cubic MnFe2Ga (space group Fm-3m), on the lattice of MnFe2Si; DFT-HSE06 (remark: doubtful); softest optical mode frequency at q = 0 (negative if unstable) -345.4 1/cm
Ti3MoCuNi (space group I4/mmm), -1% biaxial strain in the (110) plane; EAM (force field); softest optical mode frequency at q = 0 (negative if unstable) 73.44 1/cm
tetragonal Mo4Cr (space group I4/m); PET-OMat-S (machine-learned potential); softest optical mode frequency at q = 0 (negative if unstable) 146.6 1/cm
full-Heusler VRu2Si; SevenNet-0 (machine-learned potential) (remark: not the ground state); softest optical mode frequency at q = 0 (negative if unstable) 57.19 1/cm
rhombohedral YInSTe (space group R3m); DFT-r2SCAN; softest optical mode frequency at q = 0 (negative if unstable) 55.35 1/cm; c-axis κ_lat at 300 K 0.745 W m-1 K-1
orthorhombic IrRh2Fe3Pt2 (space group Fmmm); MACE-MPA-0 (machine-learned potential); softest optical mode frequency at q = 0 (negative if unstable) 74.75 1/cm
monoclinic YBiO4 (space group C2/c); PET-OMat-S (machine-learned potential); softest optical mode frequency at q = 0 (negative if unstable) 98.29 1/cm
Li2NaInCl6 (space group R3), -0.8% biaxial strain in the (10-10) plane; DFT-PBEsol; softest optical mode frequency at q = 0 (negative if unstable) 88.78 1/cm